orthorhombic NbMoGe2Si2 (F222, #22) by GGA-PBE → unit cell volume (24 atoms) 363.7 Å³, volume per atom 15.16 Å³
tetragonal BiZnO2F (P4mm, #99) by r2SCAN+rVV10 → unit cell volume 70.65 Å³, number of formula units Z 1
tetragonal ScZrV2As2 (scandium zirconium vanadium arsenide) (I4mm, #107) by r2SCAN+SOC → unit cell volume (Z = 2) 198.4 Å³
rhombohedral Ga3AlBAs5 (R3m, #160) by GGA-PBEsol → unit cell volume (hexagonal axes) 626.5 Å³, number of formula units Z 3, volume per atom 20.88 Å³
TaNbN2 (Pmm2) by PET-MAD-S 1.6 (machine-learned potential) → unit cell volume 43.36 Å³, number of atoms in the cell 4, volume per atom 10.84 Å³
monoclinic Li3AgH4Se4 (P2, #3) by r²SCAN → unit cell volume (Z = 1) 224.6 Å³
orthorhombic BaNiTe2 (barium nickel telluride) (Cmcm, #63) by r²SCAN → unit cell volume (Z = 4) 524.0 Å³, volume per atom 32.75 Å³
Hf2NbSn (Cmcm) by HSE → unit cell volume 328.7 Å³, number of atoms in the cell 16
La2PtGe (Amm2) by PET-OMat-S (machine-learned potential) → unit cell volume (8 atoms) 212.9 Å³, volume per atom 26.61 Å³
monoclinic Mo2SiGe3 (Pm, #6) by r²SCAN → unit cell volume 183.7 Å³, number of formula units Z 2
rock-salt barium telluride by OFR2 → unit cell volume (8 atoms) 335.9 Å³
hexagonal gallium(III) oxide (Ga2O3) (P63/mmc, #194) by GGA-PBEsol → unit cell volume 102.8 Å³, number of formula units Z 2
Mg2CdZnSe4 (Amm2) by AM05 → unit cell volume (16 atoms) 415.5 Å³
orthorhombic Cu3In7Sn2S16 (copper indium tin sulfide) (Pmm2, #25) by r²SCAN → unit cell volume 601.2 Å³, number of formula units Z 1
NaBaHfBiO6 (I-4m2) by SevenNet-0 (machine-learned potential) → unit cell volume 295.4 Å³, number of atoms in the cell 20, volume per atom 14.77 Å³
monoclinic Pd3Co intermetallic (C2/c, #15) by r²SCAN → unit cell volume (16 atoms) 228.8 Å³, volume per atom 14.30 Å³
monoclinic MgGa2SnN4 (magnesium gallium tin nitride) (Pc, #7) by r2SCAN+rVV10 → unit cell volume 199.8 Å³, number of formula units Z 2, volume per atom 12.49 Å³
orthorhombic Ru4Si3 (ruthenium silicide) (Pnma, #62) by r²SCAN → unit cell volume (Z = 4) 355.3 Å³
LuNi (Pnma) by MS2 → unit cell volume (Z = 4) 144.9 Å³, volume per atom 18.11 Å³
tetragonal ordered W0.875Mo0.125 (P-4m2, #115) by GFN1-xTB (tight binding) → unit cell volume 142.4 Å³, number of atoms in the cell 8
monoclinic Al6As2PSb3 (Cm, #8) by PET-OMat-S (machine-learned potential) → unit cell volume 630.9 Å³, number of formula units Z 2
trigonal MgLaAg2Ga2 intermetallic (P-3m1, #164) by HSE → unit cell volume 128.2 Å³, number of formula units Z 1
Ag3AuS2 (R32) by MACE-MPA-0 (machine-learned potential) → unit cell volume (hexagonal axes, Z = 3) 450.4 Å³
hexagonal Hf2V3In4 intermetallic (P63/mcm, #193) by GGA-PBE → unit cell volume (18 atoms) 356.9 Å³, volume per atom 19.83 Å³
tetragonal Na2HgSiTe4 (I-4, #82) by r2SCAN+rVV10 → unit cell volume 551.4 Å³, number of atoms in the cell 16
Be15Ge16SbP32 (P-4) by r²SCAN → unit cell volume 1142 Å³, number of atoms in the cell 64
rhombohedral CsSe3Cl (R3m, #160) by MACE-MPA-0 (machine-learned potential) (remark: doubtful: it relaxed to a cell whose proportions differ from the given one's by over 8%) → unit cell volume (hexagonal axes) 672.8 Å³, number of atoms in the cell 15
rhombohedral ordered AlP0.875As0.125 (R3, #146) by MACE-MPA-0 (machine-learned potential) → unit cell volume (hexagonal axes) 939.4 Å³, number of atoms in the cell 48
skutterudite NiAs3 by r²SCAN → unit cell volume 579.2 Å³, number of formula units Z 8
cubic Zr6CuIn intermetallic (Pm-3, #200) by SCAN+rVV10 → unit cell volume 167.4 Å³, number of formula units Z 1, volume per atom 20.92 Å³
trigonal GaAl2P2As (P3m1, #156) by PET-OMat-S (machine-learned potential) → unit cell volume (6 atoms) 130.4 Å³, volume per atom 21.73 Å³
cubic europium(II) metasilicate (EuSiO3) (Pm-3m, #221) by r²SCAN → unit cell volume (Z = 1) 49.60 Å³